Computed values

Crystal & Symmetry & Functional & Result \\
\hline
Ir1 Ru2 W1 & P4/mmm, #123 & DFT (PBEsol) & conventional cell volume 56.10 Å³; number of formula units Z 1 \\
Br4 Li1 Sc1 & P2/m, #10 & r2SCAN+D3(BJ) & conventional cell volume 160.7 Å³; number of formula units Z 1 \\
Ni1 Tc1 & Pmma, #51 & DFT (r2SCAN) & cell volume (Z = 2) 49.00 Å³ \\
gamma′-TaCo$_{3}$ & - & DFT (r2SCAN) & unit cell volume 47.40 Å³; number of atoms in the cell 4 \\
Co5 Ni2 Pd1 & R3m, #160 & SevenNet-l3i5 (machine-learned potential) & cell volume (hexagonal axes) 278.0 Å³; number of atoms in the cell 24; volume per atom 11.58 Å³ \\
Ca1 O6 Sr1 Zr2 & Amm2, #38 & MACE-MPA-0 (machine-learned potential) & cell volume V 297.1 Å³; number of formula units Z 2 \\
Ca2 N2 Sr1 & P$\bar{3}$m1, #164 & DFT (r2SCAN) & unit cell volume (Z = 1) 92.70 Å³; volume per atom 18.54 Å³ \\
Al1 O2 Tl1 & R32, #155 & DFT (r2SCAN) & unit-cell volume (hexagonal axes, 24 atoms) 356.4 Å³ \\
Ag6 Al2 Zn3 & R$\bar{3}$m, #166 & DFT (r2SCAN) & unit-cell volume (hexagonal axes) 531.3 Å³; number of formula units Z 3 \\
Hf2 S4 Se2 Zr1 & P3m1, #156 & PET-MAD-S 1.6+D3(BJ) (machine-learned potential) & conventional cell volume 209.8 Å³; number of formula units Z 1 \\
MgH$_{2}$ (magnesium hydride) & C2/m, #12 & hybrid DFT (HSE06) & volume of the conventional unit cell (36 atoms) 520.2 Å³; volume per atom 14.45 Å³ \\
Nd1 Sb1 Zr1 & I4/mmm, #139 & DFT (PBEsol) & volume of the conventional unit cell (12 atoms) 310.6 Å³ \\